ZnAlSbTe (Pmn21) by r²SCAN => volume 29.0 Å³/atom
SrAu<sub>2</sub>O<sub>4</sub> (#88), lanthanum at the strontium position (LaSr) by DD-RSH-CAM (remark: further charges may be stable) => transition level above valence band (+1/0) 3.34 eV, transition level below conduction band (+1/0) 0.87 eV
Bi(HSeO<sub>3</sub>)(SeO<sub>3</sub>) (#9), tin at the bismuth position (SnBi) by r2SCAN+rVV10 with HSE06 band edges => emission width at 300 K (electron capture at charge 0) 0.70 eV
C6H14Cl4CoP2 (P21/c) by r2SCAN+rVV10 => net moment 0.11 μB/atom
HfPd7Ga2 (I4/mmm) by r²SCAN => states at the Fermi level per eV per atom of its element (Hf 5d) 0.41, states at the Fermi level per eV per atom of its element (Pd 4d) 0.18, states at the Fermi level per eV per atom of its element (Ga 4s) 0.18, states at the Fermi level per eV per atom of its element (Ga 4p) 0.29
Ti<sub>3</sub>VGa<sub>2</sub>N<sub>2</sub> (#156) by SG4 => density of states within about 0.2 eV of the Fermi level 0.509 states/eV per atom
EuCl<sub>2</sub>F (#15) by r²SCAN => net moment 1.50 μB/atom
C<sub>7</sub>H<sub>7</sub>NO<sub>5</sub>U (#2) by r2SCAN+rVV10 => hole mass (at 23° from [01−1]) 2.3 m_e, hole mass (at 10° from [10−1]) 3.4 m_e, hole mass (at 29° from the normal to the bc plane) 13 m_e
Tl<sub>2</sub>Cu<sub>3</sub>PdF<sub>12</sub> (#5) by r²SCAN => sizes of spin moments (with spin-orbit coupling, Cu) 0.77 μB
In2KPb2Rb (P4mm) by r²SCAN => field gradient Vzz (Rb) -0.35 ×10²¹ V/m², field gradient's asymmetry (Rb) 0.00, quadrupole coupling size (Rb) 1.14 MHz, highest NQR line (Rb) 0.568 MHz, field gradient Vzz (K) 0.40 ×10²¹ V/m², field gradient's asymmetry (K) 0.00
Ca2AuN (R-3m) by r²SCAN => energy of formation -0.90 eV/atom
Sc<sub>3</sub>Sn (#194), (10-13) surface plane by r²SCAN => surface energy 1.28 J/m2
Na<sub>5</sub>AgO<sub>4</sub> (#12) by r²SCAN => r2SCAN gap without the coupling 1.61 eV
CoRhSi (#62), (210) surface plane by r²SCAN => surface energy 1.91 J/m2
CaPt<sub>2</sub>GaPb (#129) by r²SCAN => density of states within about 0.2 eV of the Fermi level 0.479 states/eV per atom
MnZrSe<sub>3</sub> (#11) by r2SCAN+rVV10 => largest spin moment within a sphere 4.25 μB